Simulation summary

Crystal; Symmetry; Method; Bulk modulus B [GPa]
Rh2SnTe; P21/c; r2SCAN meta-GGA; 132
MoGeAs; Cm, monoclinic; r2SCAN meta-GGA; 148
Cu2ZnO4; P2/c, monoclinic; r2SCAN meta-GGA; 79
Ba2Ac2O4IBr; Amm2, orthorhombic; GGA-PBEsol; 35
Sb6S2Te7; C2/m, monoclinic; MACE-MPA-0+D3(BJ) (machine-learned potential); 35
BaSm2CoO5; Immm; r2SCAN+U; 136
MgCo2V2O8; C2/m, monoclinic; r2SCAN+U; 134
Ti4Ni4Si7; I4/mmm; r2SCAN meta-GGA; 184
CaY2HfO6; R3, rhombohedral; r2SCAN meta-GGA; 142
RbSiH3; P21/m, monoclinic; r2SCAN meta-GGA; 12
YMgAlGe2; P3m1, trigonal; r2SCAN meta-GGA; 72
CaNi4Ge6; I-42m, tetragonal; r2SCAN meta-GGA; 113
KIrF6; R-3, rhombohedral; r2SCAN meta-GGA; 20
Cu2HgSiS4; I-42m, tetragonal; r2SCAN+rVV10; 85
Pd2I3Br; P21; r2SCAN meta-GGA; 11
PdAuSnSb; P3m1, trigonal; r2SCAN meta-GGA; 100
MgPb2HgTe4; P2/m, monoclinic; GGA-PBEsol; 48
C4H8AgNO3S2; P21/c, monoclinic; r2SCAN+rVV10; 15
VFe5Al4; P4/mmm, tetragonal; r2SCAN meta-GGA; 160
Ba2Pd; I4/mmm, tetragonal; GGA-PBEsol; 20
Rb4HClBr2; P2/m, monoclinic; SevenNet-0 (machine-learned potential); 12
La6GeAs5; C2/m; r2SCAN+rVV10; 69
C18H20Li2O12; P-1, triclinic; r2SCAN+rVV10; 17
CaHf2Pt2; I4/mmm, tetragonal; r2SCAN meta-GGA; 118